Zr2Ni4GaSb (P-3m1); DFT-r2SCAN; quadrupole coupling size (Ga): 51.0 MHz; highest NQR line (Ga): 25.5 MHz; field gradient Vzz (Sb): 7.48 ×10²¹ V/m²; field gradient's asymmetry (Sb): 0.00; quadrupole coupling size (Sb): 98.2 MHz; highest NQR line (Sb): 29.5 MHz
tetragonal AgNaKPS4 (I-4); DFT-r2SCAN; quadrupole coupling size (Na): 3.20 MHz; highest NQR line (Na): 1.60 MHz; field gradient Vzz (Ag): 8.83 ×10²¹ V/m²; field gradient's asymmetry (Ag): 0.00; field gradient Vzz (P): 0.50 ×10²¹ V/m²; field gradient's asymmetry (P): 0.00
orthorhombic InZn2Mg2 (Cmmm); DFT-r2SCAN; quadrupole coupling size (Zn): 15.1 MHz; highest NQR line (Zn): 4.31 MHz; field gradient Vzz (In): 7.04 ×10²¹ V/m²; field gradient's asymmetry (In): 0.82; quadrupole coupling size (In): 131 MHz; highest NQR line (In): 20.7 MHz
orthorhombic CoCuGeS4 (Imma); DFT-r2SCAN; quadrupole coupling size (Co): 14.0 MHz; highest NQR line (Co): 2.81 MHz; field gradient Vzz (Ge): -3.19 ×10²¹ V/m²; field gradient's asymmetry (Ge): 0.11; quadrupole coupling size (Ge): 15.1 MHz; highest NQR line (Ge): 2.52 MHz
CdI2-type vanadium diiodide (P-3m1); r2SCAN+U+rVV10; quadrupole coupling size (I): 109 MHz; highest NQR line (I): 32.6 MHz
triclinic Rb2IClF6 (P1); DFT-r2SCAN; quadrupole coupling size (Cl): 8.96 MHz; highest NQR line (Cl): 4.51 MHz
trigonal BaAsTeO6 (P312); DFT-r2SCAN; quadrupole coupling size (As): 3.32 MHz; highest NQR line (As): 1.66 MHz; field gradient Vzz (Te): 2.30 ×10²¹ V/m²; field gradient's asymmetry (Te): 0.00; field gradient Vzz (O): 10.9 ×10²¹ V/m²; field gradient's asymmetry (O): 0.74
monoclinic Ba2GeTe2S2 (P21/m); r2SCAN+rVV10; quadrupole coupling size (S): 22.2 MHz; highest NQR line (S): 11.1 MHz
V2MoTe5Se (Cm); r2SCAN+rVV10; quadrupole coupling size (Mo): 5.67 MHz; highest NQR line (Mo): 1.67 MHz; field gradient Vzz (Se): -10.6 ×10²¹ V/m²; field gradient's asymmetry (Se): 0.30
monoclinic Nb2MgSe4 (C2/m); DFT-r2SCAN; quadrupole coupling size (Nb): 24.1 MHz; highest NQR line (Nb): 3.84 MHz
tetragonal titanium nitride fluoride (TiNF) (P4/nmm); DFT-r2SCAN; quadrupole coupling size (N): 0.839 MHz; highest NQR line (N): 0.629 MHz; field gradient Vzz (F): 5.63 ×10²¹ V/m²; field gradient's asymmetry (F): 0.00
monoclinic C19H12INO (P21); r2SCAN+rVV10; quadrupole coupling size (N): 1.49 MHz; highest NQR line (N): 1.19 MHz; field gradient Vzz (I): 108 ×10²¹ V/m²; field gradient's asymmetry (I): 0.09; quadrupole coupling size (I): 1789 MHz; highest NQR line (I): 536 MHz